When Cr3MnAl2 (P4mm, No. 99) is calculated with PBEsol, the magnetic moment is 0.00 μB per formula unit.

When Cs2NaInF6 (Fm-3m) is calculated with r2SCAN, the magnetic moment is 0.00 μB/formula unit.

We ran PBEsol on Fe2OSe (Cmmm, No. 65) and found that its net magnetic moment is 0.00 μB/formula unit.

We ran r2SCAN on Ca2ZrO3 (P4/mmm, No. 123) and found that its net moment is 0.00 μB per formula unit.